Calculated properties

When Hf3Rh2CuGaAl2 [Amm2] is calculated with r2SCAN, the partial DOS of Hf 5d states at EF per eV and Hf atom is 0.29, the partial DOS of Rh 4d states at EF per eV and Rh atom is 0.27, the partial DOS of Cu 3d states at EF per eV and Cu atom is 0.048, the partial DOS of Ga 4s states at EF per eV and Ga atom is 0.029, the partial DOS of Ga 4p states at EF per eV and Ga atom is 0.12 and the partial DOS of Al 3p states at EF per eV and Al atom is 0.12.

We ran PBEsol+U+D3 on LuCuO2 [P63/mmc] and found that its V/N is 14.3 Å^3/atom.